Calculated properties

YZn3GaBi4 (space group P1) / r²SCAN+rVV10 / density 8.55 g/cm³ / energy above competing phases 57 meV/atom / cohesive energy 2.74 eV/atom / states at Fermi level 0.19 per eV per atom
tetragonal ordered Ga0.5Al1.5O3 (space group #141) / r²SCAN+rVV10 / density 4.43 g/cm³ / energy above competing phases 3 meV/atom / cohesive energy 6.20 eV/atom
KPSSe2 (space group Immm) / hybrid DFT (HSE06) / density 2.822 g/cm³ / mean distance to the nearest neighbour 2.423 Å / lattice constant a 7.302 Å / lattice constant b 8.853 Å / lattice constant c 9.470 Å / mean distance from the K site to its 10 nearest neighbours 3.720 Å
monoclinic Sr2ZnSiS5 (space group #14) / DFT (r2SCAN) / density 3.29 g/cm³ / energy above competing phases 23 meV/atom / cohesive energy 4.33 eV/atom
MnP-type molybdenum monoarsenide / DFT (r2SCAN) / density 8.72 g/cm³ / energy above competing phases 43 meV/atom / cohesive energy 4.51 eV/atom / states at Fermi level 0.51 per eV per atom
orthorhombic NbPtAl (space group #74) / DFT (r2SCAN) / density 11.08 g/cm³ / energy above competing phases 22 meV/atom / cohesive energy 6.03 eV/atom / states at Fermi level 0.31 per eV per atom
tetragonal La2AgZn4In3 (space group #115) / DFT (r2SCAN) / density 7.36 g/cm³
amorphous Zr69Nb21Ge5Te5 oxide / r²SCAN+rVV10 (remark: a learned potential made the glass) / density 5.29 g/cm³
orthorhombic Nb3B3C (space group #63) / DFT (r2SCAN) / density 7.31 g/cm³ / energy above competing phases 2 meV/atom / cohesive energy 7.26 eV/atom / states at Fermi level 0.22 per eV per atom
orthorhombic Ba3Ti3O8 (space group #63), without spin polarization / DFT (r2SCAN) / density 5.67 g/cm³ / cohesive energy 6.30 eV/atom / states at Fermi level 0.639 per eV per atom
BaRuPtO6 (space group P-31c) / DFT (r2SCAN) / density 6.460 g/cm³ / mean distance to the nearest neighbour 2.024 Å / lattice constant a 5.278 Å / lattice constant c 11.28 Å
2H-MoSe2 (space group P63/mmc) / r²SCAN+rVV10 / density 6.81 g/cm³ / energy above competing phases -236 meV/atom / cohesive energy 4.56 eV/atom [experimental value: density = 6.9 g/cm³ (hexagonal, 298 K), cohesive energy = 4.55 eV per atom (heats of formation)]
tetragonal RbBaTeF (space group #129) / hybrid DFT (HSE06) / density 4.707 g/cm³ / mean distance to the nearest neighbour 3.103 Å / lattice constant a 4.902 Å / lattice constant c 10.85 Å / mean distance from the Rb site to its 8 nearest neighbours 3.496 Å
amorphous Si79Mg21 oxide / a learned potential / density 2.325 g/cm³ / number density 69.843 atoms/nm³ / mean coordination of the cations 4.115
KClF6 (space group R-3) / DFT (r2SCAN) / density 2.78 g/cm³ / energy above competing phases -38 meV/atom / cohesive energy 2.20 eV/atom
amorphous Zr43Ti24Sc19Hf14 oxide / r²SCAN+rVV10 (remark: a learned potential made the glass) / density 5.492 g/cm³ / Young's modulus 138.684 GPa / mean coordination of the cations 6.260 / mean bond length 2.085 Å / formation energy -3.616 eV/atom
orthorhombic ordered Ga0.75Al0.25P0.25As0.75 (space group #25) / DFT (r2SCAN) / density 4.609 g/cm³ / mean distance to the nearest neighbour 2.425 Å / lattice constant a 3.975 Å / lattice constant b 3.976 Å / lattice constant c 11.21 Å / mean distance from the As site to its 4 nearest neighbours 2.446 Å
tetragonal NdPt2Ge2 (space group #139) / DFT (PBEsol) / density 12.10 g/cm³ / mean distance to the nearest neighbour 2.654 Å / lattice constant a 4.269 Å / lattice constant c 10.24 Å / mean distance from Ge to its 5 nearest neighbours 2.504 Å [experimental value: a = 4.38, c = 9.865 Å (CeAl2Ga2 type)]
tetragonal Sr2CuGa7 (space group #115) / DFT (r2SCAN) / density 5.97 g/cm³
tetragonal CaBeSi2As4 (space group #82) / DFT (r2SCAN) / density 3.67 g/cm³ / energy above competing phases 246 meV/atom / cohesive energy 3.62 eV/atom
amorphous La0.48Si0.4Y0.12O1.07N0.42 / a learned potential / density 5.027 g/cm³ / number density 67.578 atoms/nm³ / mean coordination of the cations 5.763
orthorhombic BVO (BiVO4) (space group #60) / r²SCAN+rVV10 / density 6.85 g/cm³ / energy above competing phases 14 meV/atom / cohesive energy 5.31 eV/atom [experimental value: density = 6.57 g/cm³ (pucherite, calculated from X-ray cell)]
tetragonal Cr3Co7Ga6 (space group #123) / DFT (r2SCAN) / density 8.69 g/cm³ / cohesive energy 3.89 eV/atom / states at Fermi level 0.42 per eV per atom
amorphous Te86As7Sb7 / r²SCAN+rVV10 (remark: a learned potential made the glass) / density 5.767 g/cm³ / Young's modulus 20.833 GPa / mean coordination 2.453 / mean bond length 2.840 Å / formation energy 0.102 eV/atom
Na2Mg3F8 (space group C2/m) / r²SCAN+rVV10 / density 2.83 g/cm³ / energy above competing phases 49 meV/atom / cohesive energy 4.71 eV/atom
monoclinic Sr2Al (space group #12) / DFT (r2SCAN) / density 2.65 g/cm³ / energy above competing phases 21 meV/atom / cohesive energy 2.55 eV/atom / states at Fermi level 0.76 per eV per atom
trigonal InSiS3 (space group #162) / optB86b-vdW / density 3.63 g/cm³ / energy above competing phases 2 meV/atom
amorphous Si74Ta26 oxynitride with 14% N / a learned potential / density 3.650 g/cm³ / number density 66.323 atoms/nm³ / mean coordination of the cations 4.252
MnP-type RhSb, without spin polarization / r²SCAN+rVV10 / density 9.90 g/cm³ / cohesive energy 4.83 eV/atom / states at Fermi level 0.416 per eV per atom [experimental value: RhSb (Pnma): density = 10.27 g/cm³ (X-ray)]
tetragonal LiAgGa2S4 (space group #121) / DFT (r2SCAN) / density 3.856 g/cm³ / mean distance to the nearest neighbour 2.341 Å / lattice constant a 5.270 Å / lattice constant c 11.86 Å / mean distance from Ga to its 4 nearest neighbours 2.297 Å
triclinic Y3CuO5 (space group #1) / DFT (r2SCAN) / density 5.08 g/cm³ / energy above competing phases 133 meV/atom / cohesive energy 6.56 eV/atom
tetragonal YFe2Si2 (space group #139) / DFT (r2SCAN) / density 5.47 g/cm³ / energy above competing phases -33 meV/atom / cohesive energy 5.14 eV/atom / states at Fermi level 0.27 per eV per atom